Calculated properties

Compound  Theory  Remark  Result
ScS(100) [Fm-3m] on top of ThN(100) [Fm-3m]  r2SCAN+rVV10  -  W_sep 2.32 J m-2; shortest interfacial contact distance 2.20 Å; contact potential difference 0.254 eV
LaZn(100) [Pm-3m] on top of CuGaO₂(01-12) [R-3m]  r2SCAN+rVV10  this method failed a lab check: work of separation  W_sep 2.10 J m-2
CoAl(110) on Al2O3(0001) (corundum structure)  r2SCAN+rVV10  this method failed a lab check: a work of adhesion's change between two substrates  W_sep 1.46 J m-2; W_adh (upper limit 2 × metal surface energy) 1.46 J m-2; Young–Dupré contact angle 117 degrees
I4/mmm In(001) on P63/mcm Nb5N6(10-10), fit 2  r2SCAN+rVV10  -  W_sep 2.19 J m-2; shortest interfacial contact distance 2.46 Å; contact potential difference 0.529 eV
MoS₂(0001) [P6₃/mmc] on top of InAs(110) [F-43m], fit 2  r2SCAN+rVV10  -  W_sep 0.248 J m-2; shortest interfacial contact distance 3.16 Å; interface dipole Δ 0.126 eV
β-gallia-structured Ga₂O₃(010) with a Sb(0001) overlayer  r2SCAN+rVV10  this method failed a lab check: a work of adhesion's change between two substrates  W_sep 0.59 J m-2; W_adh (upper limit 2 × metal surface energy) 0.59 J m-2
Pt₅Se₄(001) [P2₁/c] on top of BaTiO₃(11-20) [R3m]  r2SCAN+rVV10  this method failed a lab check: work of separation  W_sep 0.61 J m-2
Ca(111) [Fm-3m] on top of Cu(111) [Fm-3m]  r2SCAN+rVV10  -  W_sep 2.32 J m-2; shortest interfacial contact distance 2.71 Å; contact potential difference -1.74 eV